Simulation summary

At the r²SCAN+SOC level, holes in Al4GeO8 in C2/m (remark: The holes are so heavy that they may hop rather than move in bands, which the calculation assumes) shows a (PF/τ)_max (300 K) of 8.5 ×10¹⁰ W/(m K² s), a (PF/τ)_max (600 K) of 13 ×10¹⁰ W/(m K² s) and a (PF/τ)_max (900 K) of 16 ×10¹⁰ W/(m K² s).
According to r²SCAN+SOC, free holes in rhombohedral RbTlO2 in No. 166 (remark: The undoped crystal's own electrons and holes change the coefficient by 10 μV/K or more up to 10¹⁸ per cm³ at 900 K, and the second set's often at heavier doping and lower temperature too. Those values hang on the gap, and on giving electrons and holes the same relaxation time. r2SCAN usually makes a gap too narrow. HSE06 gives these bands a gap of 2.02 eV) has a (PF/τ)_max (300 K) of 42 ×10¹⁰ W/(m K² s), a (PF/τ)_max (600 K) of 62 ×10¹⁰ W/(m K² s) and a (PF/τ)_max (900 K) of 66 ×10¹⁰ W/(m K² s).
At the r²SCAN+SOC level, free holes in orthorhombic AgCd2GaS4 in No. 31 shows a peak τ-scaled power factor σS²/τ at 300 K under the constraint abs(S) ≥ 100 μV K⁻¹ of 7.7 ×10¹⁰ W/(m K² s).
At the r²SCAN+SOC level, free holes in trigonal dysprosium trihydride (remark: The undoped crystal's own electrons and holes change the coefficient by 10 μV/K or more up to 10¹⁹ per cm³ at 300 K, up to 10¹⁹ at 600 K and up to 10²⁰ at 900 K, and the second set's often at heavier doping and lower temperature too. Those values hang on the gap, and on giving electrons and holes the same relaxation time. r2SCAN can close a real gap. In the DFT code and without spin-orbit coupling, HSE06 gives these bands a gap of 0.22 eV) shows a peak τ-scaled power factor σS²/τ at 600 K under the constraint abs(S) ≥ 100 μV K⁻¹ of 5.3 ×10¹⁰ W/(m K² s) and a peak τ-scaled power factor σS²/τ at 900 K under the constraint abs(S) ≥ 100 μV K⁻¹ of 11 ×10¹⁰ W/(m K² s).